MoVF8 (P-1) by r²SCAN+U+rVV10 => cell volume 281.4 Å³, number of formula units Z 2
Ti5Si (R32) by r²SCAN => cell volume (hexagonal axes) 291.1 Å³, number of atoms in the cell 18
ZnBiNaCl6 (P-31c) by r²SCAN+rVV10 => cell volume (18 atoms) 454.0 Å³
C10H4Cl2N4Te4 (P21/c) by r²SCAN+D3(BJ)-ATM => cell volume 767.9 Å³, number of formula units Z 2
RhMn (Pm-3m) by CHGNet 0.3.0 (machine-learned potential) => cell volume (Z = 1) 28.03 Å³, volume per atom 14.02 Å³
RuMoW2 (Fm-3m) by vdW-DF3-opt1 => cell volume 243.6 Å³, number of atoms in the cell 16
ZnPt4Fe (P4/mmm) by SCAN+rVV10 => cell volume 83.68 Å³, number of formula units Z 1, volume per atom 13.95 Å³
SiTe2 (Ibam) by LDA => cell volume (12 atoms) 370.8 Å³
ZnNiDy (P-62m) by r²SCAN => cell volume (9 atoms) 156.2 Å³, volume per atom 17.35 Å³
Pt7Rh16Ru (Cm) by r²SCAN => cell volume 679.7 Å³, number of formula units Z 2, volume per atom 14.16 Å³
Rh8CdNa3O16 (Pm) by r²SCAN => cell volume (Z = 1) 296.2 Å³, volume per atom 10.58 Å³
CoMn2 (P-3m1) by optPBE-vdW (remark: doubtful) => cell volume 70.64 Å³, number of formula units Z 2
AlGe2MoN5 (Cmc21) by r²SCAN => cell volume 784.8 Å³, number of formula units Z 8
GeC3 (P-4m2) by r²SCAN => cell volume 34.37 Å³, number of atoms in the cell 4
TaCs2FrO4 (I-42m) by PET-MAD-S 1.6 (machine-learned potential) => cell volume (16 atoms) 419.4 Å³
VTi3CN3 (Pmm2) by r²SCAN => cell volume (Z = 1) 75.11 Å³